DFT results

r2SCAN meta-GGA predicts that the (101) surface of As1 Co1 Rh1 (No. 62) has a surface energy of 1.2 J/m².
r²SCAN+rVV10 gives the (210) surface of Ba2HfTe2S2 (I4/mmm) (ending in Ba2HfTe2S2 over Ba2HfTe2S2) a surface energy of 0.7 J/m².